According to r²SCAN, monoclinic Sc5YAs6 (C2/m) has a mean atoms-in-molecules (AIM) basin volume for Y of 14.8 Å^3, a mean atoms-in-molecules (AIM) basin volume for Sc of 11.2 Å^3 and a mean atoms-in-molecules (AIM) basin volume for As of 30.7 Å^3.